BaMoFeP2 (I-4m2) by r2SCAN → electronic DOS at the Fermi energy 0.37 per eV per atom